At the r2SCAN meta-GGA level, Ba₃Cu₂Ga₃ [C2/m] shows an elastic constant (C46) of -3.0 GPa.
At the r2SCAN+rVV10 level, SnTeSe₄ [C2/m] shows a rms displacement along one axis at 298 K (Sn) of 0.116 Å, a rms displacement along one axis at 298 K (Te) of 0.121 Å and a rms displacement along one axis at 298 K (Se) of 0.118 Å.
According to r2SCAN meta-GGA, PbBiSbO6 [P-31c] has a hole mass (in the ab plane) of 0.77 m_e and a hole mass (along c) of 0.64 m_e.
According to r2SCAN meta-GGA, Nb₁₅MoO₄₀F [C2] has a distance to the next valence band of 0.00 eV.
At the r2SCAN meta-GGA level, Eu₂Si [Pnma] shows a bulk modulus of 33 GPa.
According to r2SCAN meta-GGA, Sr₂AlPaO₆ [P2₁/c] has an electrons per atom (filled shells, O 2p) of 4.9 and a band centre from the valence band top (filled shells, O 2p) of -1.78 eV.
At the r2SCAN meta-GGA level, the (110) In₂Ti₂O₇ surface [C2/m] (O termination above O and In, from the bulk band edges) shows a surface ionization energy of 7.77 eV.
According to r2SCAN meta-GGA, avogadrite (potassium tetrafluoroborate) [Pnma] has a static dielectric constant of 5.3.
According to r2SCAN meta-GGA, ScCuIn [P-6m2] has a plasma frequency of 4.89 eV, a rms Fermi velocity of 5.39 ×10⁵ m/s, a resistivity times mean free path of 11.8 ×10⁻¹⁶ Ω m², a lowest plasma frequency of 3.95 eV, a highest plasma frequency of 6.37 eV and a resistivity times mean free path along best axis of 7.22 ×10⁻¹⁶ Ω m².
At the r2SCAN meta-GGA level, SrLa₃Ru [Cmmm] shows a shear modulus of 13.3 GPa, a Young's modulus of 34.6 GPa, a Poisson ratio of 0.30, a density of 5.29 g/cm³, a hydrostatic bulk modulus of 27.9 GPa and a universal anisotropy index of 0.10.
At the r2SCAN meta-GGA level, AgLiMgO₂ [C2/m] shows a volume of 11.0 Å³ per atom.
According to r2SCAN with HSE06 band edges, the point defect Zn(Ba) in orthorhombic BaZn₂As₂ has a transition level above valence band (0/-2) of 0.30 eV and a transition level below conduction band (0/-2) of 0.48 eV.